Calculated properties

At the r2SCAN+rVV10 level, Ba4S (Pm-3m) shows a density of states at the Fermi level of 1.04 per eV per atom.
At the GGA-PBEsol level, Hf3Si3N8 (R-3m, No. 166) shows a CBM effective mass of 0.48 m_e.
At the r²SCAN level, CdCu2GeSeS3 (Cm, No. 8) shows a maximum thickness-shear-mode (TSM) coupling coefficient k² of 1.6 %, a maximum e_31,f of 0.23 C/m² and a maximum energy harvesting figure of merit of 0.5 GPa.
At the r2SCAN+rVV10 level, ZrIn2Br6 (P4/mnc, No. 128) shows a density ρ of 4.70 g cm⁻³.